First-principles data

According to DFT-r2SCAN, Y3BiO (Pm-3m, cubic) has a unit cell volume (Z = 1) of 110.6 Å³ and a volume per atom of 22.12 Å³.
According to r²SCAN+U, LiCaNiF6 (P-31c, trigonal) has a unit cell volume of 217.1 Å³ and a number of formula units Z of 2.
According to optB88-vdW, Pd4Bi4Te3Se (R3, rhombohedral) has a unit-cell volume (hexagonal axes, 36 atoms) of 934.6 Å³.
At the PET-OMAD-S (machine-learned potential) level, LuPb2 (I4/mmm) shows a unit-cell volume (6 atoms) of 161.6 Å³.
According to DFT-HSE06, CsLiCdTe2 (I-4m2, tetragonal) has a conventional cell volume (10 atoms) of 345.6 Å³.
According to BEEF-vdW, InAgAs2 (P2/m) has a volume of the unit cell of 98.81 Å³ and a number of formula units Z of 1.
According to DFT-r2SCAN, Ag4HgCdGe2S8 (P-4, tetragonal) has a unit cell volume of 370.1 Å³ and a number of formula units Z of 1.
At the DFT-PBEsol level, Hf2AlC (R-3m) shows a cell volume (hexagonal axes, 12 atoms) of 195.2 Å³.
According to PBEsol0+SOC, In3Ga2P3Sb2 (R3m, rhombohedral) has a volume of the conventional unit cell (hexagonal axes, 30 atoms) of 782.4 Å³.
According to HSEsol, RhAl7 (P4/mmm) has a volume of the conventional unit cell of 120.2 Å³ and a number of formula units Z of 1.
According to DFT (LDA), Ga3AlNSb3 (Pmm2) has a unit cell volume (8 atoms) of 183.4 Å³.
At the DFT-PBEsol level, Cs3Rb3ZnHg2Te3 (Imm2, orthorhombic) shows a volume of the unit cell (Z = 2) of 965.0 Å³.